DFT results

layered LiCoO2 (R-3m) by LDA → conventional cell volume (hexagonal axes, 12 atoms) 91.04 Å³
Sm3HoO6 (R-3) by r²SCAN → conventional cell volume (hexagonal axes) 954.0 Å³, number of formula units Z 6